According to r²SCAN, the (001) surface plane of Sc3CS2 (space group Immm) (S-terminated, with Sc beneath) has an isotropic surface stress f (tensile positive) of 1.2 N/m.
According to r²SCAN, the (111) surface plane of Co2Sc (space group Fd-3m) (terminated by half a layer of Co, with Sc beneath) has an isotropic surface stress f (tensile positive) of 2.5 N/m.
At the r²SCAN level, the (201) surface plane of Sc3Se4 (space group Cmmm) (Sc3Se4-terminated, with Sc3Se4 beneath) shows an isotropic surface stress f (tensile positive) of 1.2 N/m.
According to r²SCAN, the (101) surface of Sr4Ca3Mg (space group P4/mmm) (ending in half a plane of Mg over Sr) has an isotropic surface stress f (tensile positive) of 0.3 N/m.
At the r²SCAN level, the (111) surface of CuCo2S4 (space group Fd-3m) (ending in half a plane of Co over Cu) shows an isotropic surface stress f (tensile positive) of 0.0 N/m.
According to r²SCAN, the (10-1) surface plane of Sc5Se6 (space group C2/m) (Sc5Se6-terminated, with Sc5Se6 beneath) has an isotropic surface stress f (tensile positive) of 1.4 N/m.
At the r²SCAN level, the (110) surface plane of Tl3Ho (space group Pm-3m) (terminated by half a layer of Tl, with HoTl beneath) shows an isotropic surface stress f (tensile positive) of 1.2 N/m.
According to r²SCAN, the (100) surface plane of molybdenum (terminated by half a layer of Mo, with Mo beneath) has an isotropic surface stress f (tensile positive) of 4.4 N/m.
According to r²SCAN+rVV10, the (100) surface plane of GeVTe6 (space group C2/m) (terminated by 2 Te, with 2 Te and Te beneath) has an isotropic surface stress f (tensile positive) of 0.0 N/m.
At the r²SCAN level, the (001) surface plane of zirconium silicon sulfide (space group P4/nmm) (S-terminated, with Zr beneath) shows an isotropic surface stress f (tensile positive) of 2.9 N/m.
At the r²SCAN level, the (001) surface plane of nickel disilicide (space group Cmce) (terminated by half a layer of Si, with Si beneath) shows an isotropic surface stress f (tensile positive) of -0.9 N/m.
According to r²SCAN+rVV10, the (101) surface plane of Sc4Te4Se (space group C2/m) (Sc4Te4Se-terminated, with Sc4Te4Se beneath) has an isotropic surface stress f (tensile positive) of 1.0 N/m.